1. Ag2Ni3Y (P6/mmm): PBEsol+DMFT electronic heat capacity coefficient γ 17.196 mJ/(mol K²)
2. HgNiPt4 (P4/mmm), keeping the Pt4NiZn lattice: PBEsol+DMFT electronic heat capacity coefficient γ 25.338 mJ/(mol K²)
3. Co3Ni (P4/nmm): PBEsol+DMFT electronic heat capacity coefficient γ 50.96 mJ/(mol K²)
4. CuS (P63mc): PBEsol+DMFT electronic heat capacity coefficient γ 3.900 mJ/(mol K²)
5. Mo2N (I41/amd), +1.6% uniaxial strain along [110]: PBEsol+DMFT electronic heat capacity coefficient γ 6.015 mJ/(mol K²)
6. NiBiO3 (R3c): PBEsol+DMFT electronic heat capacity coefficient γ 12.485 mJ/(mol K²)
7. SnPd2Ti2 (R-3m): PBEsol+DMFT electronic heat capacity coefficient γ 22.525 mJ/(mol K²)
8. Al4IrCo3 (Pmmm): PBEsol+DMFT electronic heat capacity coefficient γ 10.288 mJ/(mol K²)
9. GaCuNiRu (F-43m): PBEsol+DMFT electronic heat capacity coefficient γ 13.748 mJ/(mol K²)
10. TiScO (110) (P4/nmm), 8.9 Å thick: PBEsol+DMFT electronic heat capacity coefficient γ 7.782 mJ/(mol K²)
11. Co2YSiSb (I4mm): PBEsol+DMFT electronic heat capacity coefficient γ 22.640 mJ/(mol K²)
12. Ru2Cu6Ni (Immm): PBEsol+DMFT electronic heat capacity coefficient γ 38.673 mJ/(mol K²)
13. Ir6CrHf (P4/mmm): PBEsol+DMFT electronic heat capacity coefficient γ 18.472 mJ/(mol K²)
14. Sn3Ni3Pd (Cm): PBEsol+DMFT electronic heat capacity coefficient γ 9.338 mJ/(mol K²)
15. ordered Hf0.75Zr0.25Fe (110) (P4/mmm), 4.4 Å thick: PBEsol+DMFT electronic heat capacity coefficient γ 15.096 mJ/(mol K²)
16. Ir2FeTa (I-4m2): PBEsol+DMFT (remark: not the ground state) electronic heat capacity coefficient γ 22.092 mJ/(mol K²)